Computed values

zirconium tantalum niobium sulfide (Zr2TaNb5S12) in P1 by HSE06 -> unit cell volume (20 atoms) 424.4 Å³